Computed values

r2SCAN predicts that Tl4GeO4 (I41/a) has a unit-cell volume (Z = 4) of 830.9 Å³. r2SCAN predicts that GaIn4BAs6 (Cm) has a conventional cell volume of 594.5 Å³, a number of atoms in the cell of 24 and a volume per atom of 24.77 Å³.